First-principles data

* Mg(XeF2)2(AsF6)2 (Pbam): r2SCAN+rVV10 unit cell volume 664.4 Å³, number of formula units Z 2, volume per atom 15.82 Å³
* cubic Laves phase ZrMo2: DFT (PBEsol) unit cell volume 427.5 Å³, number of formula units Z 8
* palladium dioxide (R-3m): optPBE-vdW unit cell volume (hexagonal axes, Z = 3) 109.9 Å³, volume per atom 12.21 Å³
* sulvanite-type copper tantalum sulfide: r2SCAN meta-GGA unit cell volume 165.8 Å³, number of atoms in the cell 8
* Li2CrCl4 (Cmmm): r2SCAN+rVV10 unit cell volume 268.7 Å³, number of formula units Z 2, volume per atom 19.19 Å³
* sodium tetrafluoroaluminate (C2/m): r2SCAN meta-GGA unit cell volume 495.7 Å³, number of atoms in the cell 36
* WMo3S6Se2 (P3m1): PBE+D3(BJ) unit cell volume 214.4 Å³, number of formula units Z 1
* Ta2RuCN2 (Pm): r2SCAN+SOC unit cell volume (Z = 1) 68.75 Å³, volume per atom 11.46 Å³
* MoRu3 (Pm-3m): MACE-MPA-0 (machine-learned potential) unit cell volume (Z = 1) 57.89 Å³
* CuSc2ZrO (P4/mmm): DFT (PBEsol) unit cell volume 79.39 Å³, number of formula units Z 1
* strontium iron molybdate (P21/c): r2SCAN+U unit cell volume (20 atoms) 246.8 Å³, volume per atom 12.34 Å³
* Ba2Cd3Bi4 (Cmce): r2SCAN meta-GGA unit cell volume (Z = 4) 1161 Å³
* platinum diantimonide (P-3m1): SevenNet-l3i5 (machine-learned potential) unit cell volume (Z = 1) 77.25 Å³
* LaZr2N3 (I4/mmm): MACE-MPA-0 (machine-learned potential) unit cell volume (12 atoms) 170.8 Å³, volume per atom 14.23 Å³
* MgTa2Ru3 (P4/mmm): r2SCAN meta-GGA unit cell volume (Z = 1) 93.60 Å³
* ScZrRuIn (P4mm): PET-MAD-S 1.6 (machine-learned potential) unit cell volume 79.63 Å³, number of atoms in the cell 4, volume per atom 19.91 Å³
* CaMgBi (I4/mmm): HSE06 hybrid DFT unit cell volume (Z = 4) 339.8 Å³
* Zr2IrPtCu2Al2 (P-4m2): PET-MAD-S 1.6 (machine-learned potential) unit cell volume 125.8 Å³, number of atoms in the cell 8, volume per atom 15.72 Å³
* NbRh4Si2 (P42/mnm): r2SCAN meta-GGA unit cell volume (14 atoms) 203.0 Å³
* HgAl2S3 (P-3m1): r2SCAN meta-GGA unit cell volume 794.9 Å³, number of formula units Z 6
* Zr3P (P42/n): r2SCAN meta-GGA unit cell volume 631.4 Å³, number of formula units Z 8
* hexagonal copper monoselenide: revTPSS unit cell volume (Z = 6) 236.5 Å³
* HgGa2Se2 (R-3m): r2SCAN+D4 unit cell volume (hexagonal axes) 401.4 Å³, number of atoms in the cell 15, volume per atom 26.76 Å³
* Hf2Ta3C5 (C2/m): r2SCAN meta-GGA unit cell volume 231.8 Å³, number of formula units Z 2, volume per atom 11.59 Å³
* CrP (P63/mmc): MACE-MPA-0 (machine-learned potential) unit cell volume (Z = 2) 49.72 Å³
* strontium carbonate (P21/m): SevenNet-l3i5 (machine-learned potential) unit cell volume (Z = 2) 139.7 Å³, volume per atom 13.97 Å³
* Ag3SnSe4 (Fmm2): DFT (PBEsol) unit cell volume 841.0 Å³, number of formula units Z 4
* Ca4BiS2I (I4/mmm): HSE06 hybrid DFT unit cell volume 463.9 Å³, number of formula units Z 2
* MgHgO2 (R-3m): r2SCAN meta-GGA unit cell volume (hexagonal axes) 160.0 Å³, number of formula units Z 3
* trirutile Cr2WO6: r2SCAN+U unit cell volume (Z = 2) 187.2 Å³, volume per atom 10.40 Å³
* Li6YLuAs4 (C2/m): HSE06 hybrid DFT unit cell volume (Z = 2) 410.1 Å³
* L21 Co2MnGe: revPBE+D3 unit cell volume (Z = 4) 181.1 Å³, volume per atom 11.32 Å³